DFT results

We ran DFT (PBEsol) on ScCuOTe in P4/nmm and found that its absolute entropy at 298.15 K is 125.52 J/(mol K).
We ran PET-OMAD-S (machine-learned potential) on CaPd2Ga3 in P6/mmm and found that its absolute entropy at 298.15 K is 234.42 J/(mol K).